DFT results

With PET-MAD, in a cluster expansion on structures that the potential relaxed and DFT didn't, we obtain for L11 PtAg in R-3m a disordering temperature from a cluster expansion fitted to a machine-learning potential of 910 K, a temperature for complete loss of chemical long-range order from an MLIP cluster expansion (CE) of 960 K, a cluster-expansion antisite content at 1000 K based on a machine-learning force field of 50 % and a cluster-expansion ordering energy based on a machine-learned interatomic potential of 63 meV/atom.